First-principles data

Compound	Space group	Case	Functional	Remark	Result
Zn3In2O6	P1	-	r2SCAN + SOC	-	valence-band spin splitting 0.00 meV; valence-band spin-splitting coefficient α 0.06 eV Å; SOC-induced conduction-band spin splitting 0.00 meV
Mg6 Pd2 Zn1	P-3m1, No. 164	-	optB88-vdW	-	theoretical electronic band gap 0.0 eV
Ag1 F3 K2	Immm, No. 71	-	PBEsol	without LO-TO splitting	top zone-centre optical mode 243 cm⁻¹
Co1 Ni2 Si1	P2_1/m, No. 11	-	r2SCAN	-	Ni 3d orbital occupancy per atom 8.9; occupied Ni 3d band center relative to the Fermi level -2.33 eV; Co 3d orbital occupancy per atom 7.9; occupied Co 3d band center relative to the Fermi level -2.43 eV; Si 3p orbital occupancy per atom 3.1; occupied Si 3p band center relative to the Fermi level -5.00 eV
C1 Cd1 Cl1 K1 O3	P-6m2, No. 187	-	SCAN	-	average electron effective mass 0.36 m_0
Br1 Cl1 O2 Sc2	Pmm2, No. 25	two-dimensional (2D) nanosheet, layer number N = 1	r2SCAN+D3(BJ)	-	cleavage energy E_cl 0.2 J m-2
Al4 Cu15 Zn1	P4/mmm, No. 123	-	r2SCAN	-	interband part of Im ε(ω) at a photon energy of 0.5 eV 46; interband part of Im ε(ω) at a photon energy of 0.75 eV 13; interband part of Im ε(ω) at a photon energy of 1 eV 5.5; interband part of Im ε(ω) at a photon energy of 1.25 eV 3.1; interband part of Im ε(ω) at a photon energy of 1.5 eV 2.0; interband part of Im ε(ω) at a photon energy of 2 eV 1.5
Cu4 Fe1 Ge2 S8 Zn1	Amm2, No. 38	-	r2SCAN and HSE06	-	clamped-ion dielectric permittivity ε(∞) 6.94; ionic permittivity 1.87; refractive index 2.63; birefringence δ 0.077; sub-bandgap reflectance 0.202; clamped-ion polarisability 46.8 Å³ per formula unit